First-principles data

[GGA-PBEsol] Fr3Rb2AgSbP (space group R3m, no. 160): volume of the conventional unit cell (hexagonal axes) = 951.9 Å³, number of formula units Z = 3, volume per atom = 39.66 Å³
[r²SCAN] NaWO3 (space group Pm-3m): volume of the conventional unit cell = 58.26 Å³, number of atoms in the cell = 5